DFT results

* K<sub>6</sub>HgO<sub>2</sub> (No. 162): r²SCAN+rVV10 maximum ρλ over the transport axes 100 ×10⁻¹⁶ Ω m²
* Sc<sub>2</sub>MgPt<sub>2</sub> (No. 71): r2SCAN maximum ρλ over the transport axes 20.8 ×10⁻¹⁶ Ω m²
* La<sub>2</sub>CuZn<sub>4</sub>Ga<sub>3</sub> (No. 115): r2SCAN maximum ρλ over the transport axes 20.5 ×10⁻¹⁶ Ω m²
* Mg6Rh2Ag (P42/mnm): r2SCAN maximum ρλ over the transport axes 16.3 ×10⁻¹⁶ Ω m²
* BaSrPtAg (No. 38): r2SCAN maximum ρλ over the transport axes 27.5 ×10⁻¹⁶ Ω m²
* LaNi2ZnAl4 (Immm): r2SCAN maximum ρλ over the transport axes 19.4 ×10⁻¹⁶ Ω m²
* Sr<sub>3</sub>In<sub>2</sub>Ga<sub>2</sub> (No. 12): r2SCAN maximum ρλ over the transport axes 123 ×10⁻¹⁶ Ω m²
* LaMg<sub>10</sub>Zn<sub>2</sub> (No. 69): r2SCAN maximum ρλ over the transport axes 29.6 ×10⁻¹⁶ Ω m²
* Ba4AlBi4 (P42/nmc): r²SCAN+rVV10 maximum ρλ over the transport axes 52.5 ×10⁻¹⁶ Ω m²
* LaAl3Ge3 (R-3): r2SCAN maximum ρλ over the transport axes 897 ×10⁻¹⁶ Ω m²
* V<sub>4</sub>Mn<sub>3</sub>Ir (No. 47): r2SCAN maximum ρλ over the transport axes 16.6 ×10⁻¹⁶ Ω m², spin polarization of the current 57 %
* MnRh4Ga3 (R-3m): r2SCAN maximum ρλ over the transport axes 25.1 ×10⁻¹⁶ Ω m², spin polarization of the current 36 %